DFT results

1. Na2Cu5Si4O14 (P-1): Boltzmann equation in r²SCAN+U relative contribution of phonon coherences to the lattice thermal conductivity at 300 K (BTE, r2SCAN+U) 10.00 %, mean relative phonon linewidth at 300 K (BTE, r2SCAN+U) 2.00 %
2. B1 manganese(II) oxide: Boltzmann equation in r²SCAN+U relative contribution of phonon coherences to the lattice thermal conductivity at 300 K (BTE, r2SCAN+U) 2.17 %, mean relative phonon linewidth at 300 K (BTE, r2SCAN+U) 4.23 %
3. beryllium gallium oxide BeGa2O4 (Pnma): Boltzmann equation in r²SCAN+U relative contribution of phonon coherences to the lattice thermal conductivity at 300 K (BTE, r2SCAN+U) 5.02 %, ratio of maximum to minimum directional lattice thermal conductivity at 300 K from the Boltzmann transport equation with r2SCAN+U 1.94, smallest eigenvalue of the κ_lat tensor (r2SCAN+U, T = 300 K) 7.30 W/m-K, mean relative phonon linewidth at 300 K (BTE, r2SCAN+U) 1.57 %, average lattice thermal conductivity at 300 K from the Boltzmann transport equation with r2SCAN+U 10.76 W/m-K
4. In2V2O7 (C2/m): Boltzmann equation in r²SCAN+U relative contribution of phonon coherences to the lattice thermal conductivity at 300 K (BTE, r2SCAN+U) 11.50 %, mean relative phonon linewidth at 300 K (BTE, r2SCAN+U) 3.71 %